DFT results

Yb2MgS4 (Fd-3m) | DFT-r2SCAN | net spin moment 0.00 μ_B/atom
AlNiPt2Co2, (010) slab, approximately 7 Å thick, indexed in the ordered unit cell, with Ru on the outermost Al sites | HISS | net spin moment 1.13 μ_B/atom